Calculated properties

ZrLa$_{4}$Si$_{2}$O$_{12}$ (space group R-3) by DFT-PBEsol => volume of the unit cell (hexagonal axes) 663.9 Å³, number of atoms in the cell 57
Sc$_{2}$Se$_{2}$S (space group C2/m) by r2SCAN+rVV10 => volume of the unit cell (Z = 4) 455.4 Å³, volume per atom 22.77 Å³
Li$_{4}$K$_{2}$SbAs (space group Pmm2) by PBEsol+D3(BJ) => volume of the unit cell 181.9 Å³, number of atoms in the cell 8, volume per atom 22.74 Å³
Nb$_{2}$N (space group P-3m1) by DFT (r2SCAN) => volume of the unit cell 41.02 Å³, number of atoms in the cell 3, volume per atom 13.67 Å³
MgRa$_{3}$S$_{3}$Br$_{2}$ (space group P6$_{3}$/mcm) by DFT (r2SCAN) => volume of the unit cell 536.8 Å³, number of atoms in the cell 18
WNa$_{3}$O$_{3}$F$_{3}$ (space group R3) by r2SCAN+D3(BJ) => volume of the unit cell (hexagonal axes) 388.3 Å³, number of atoms in the cell 30
ZnCuTe$_{2}$ (space group I-42d) by r2SCAN+rVV10 => volume of the unit cell 419.2 Å³, number of formula units Z 4
AuMoZr$_{2}$ (space group P4/mmm) by hybrid DFT (HSE06) => volume of the unit cell 76.56 Å³, number of formula units Z 1
InAg$_{2}$ (space group Cmcm) by hybrid DFT (HSE06) => volume of the unit cell 231.1 Å³, number of formula units Z 4
Ta$_{2}$SrO$_{6}$ (space group P4/mmm) by PET-OMat-S (machine-learned potential) => volume of the unit cell 126.4 Å³, number of formula units Z 1
RbAlN$_{4}$H$_{8}$ (space group P4/n) by r2SCAN+rVV10 => volume of the unit cell (Z = 2) 259.0 Å³, volume per atom 9.250 Å³
IrPdTe$_{4}$ (space group P2/m) by r2SCAN+rVV10 => volume of the unit cell 147.4 Å³, number of formula units Z 1, volume per atom 24.56 Å³